First-principles data

Crystal  Space group  System  Functional  Electronic specific-heat coefficient γ [mJ/(mol K²)]  experiment
WRuO4  #65  -  PBEsol+DMFT  9.666  -
CsCl-type RuTi  -  [001]–[110] shear strain: +4.5%  PBEsol+DMFT  1.296  -
PdZr2Si2  #71  -  PBEsol+DMFT  7.175  -
A15 V3Si  Pm-3n  -  PBEsol+DMFT  24.824  Sommerfeld coefficient 56 mJ/(mol K²) (A15, unirradiated, derived from upper critical field slope, Hc2 slope and resistivity)
Pt5FeCr6  #71  -  PBEsol+DMFT  83.64  -
Au3Pd4V  #69  (001) plane strained biaxially by -3%, remaining dimensions unchanged  PBEsol+DMFT  63.144  -
Al2PtCo  #4  -  PBEsol+DMFT  12.956  -
Co7Cu  #187  -  PBEsol+DMFT  139.84  -
Co3Ti  -  (0001)-cut slab, t ≈ 8 Å, outermost Ti atoms replaced with Pt  PBEsol+DMFT  36.220  -
Ni2Ru3  #166  -  PBEsol+DMFT  29.415  -
WCrTa2N2  #99  -  PBEsol+DMFT  4.086  -
Sc2FeCo  P4/mmm  -  PBEsol+DMFT  21.668  -